| compound | symmetry | method | result |
|---|---|---|---|
| Ti2Ag | I4/mmm | EAM (force field) | cell volume V (6 atoms) 107.4 Å³ |
| LiBaP | P63/mmc | r2SCAN+rVV10 | cell volume V (6 atoms) 152.2 Å³ |
| Cu3Ag | P4/nmm | r2SCAN | cell volume V 103.4 Å³; number of atoms in the cell 8; volume per atom 12.93 Å³ |
| K3NaSe | Pm-3m | PBE | cell volume V 263.9 Å³; number of atoms in the cell 5 |
| TiWO5 | Amm2 | BLYP | cell volume V 191.1 Å³; number of atoms in the cell 14 |
| AgPN2 | I-42d | HSE06 | cell volume V (16 atoms) 176.0 Å³; volume per atom 11.00 Å³ |
| ZrAuIn | F-43m | r2SCAN | cell volume V 270.8 Å³; number of formula units Z 4 |
| Sn2GeSi | R3m | MACE-MPA-0 (machine-learned potential) | cell volume V (hexagonal axes) 339.2 Å³; number of formula units Z 3; volume per atom 28.27 Å³ |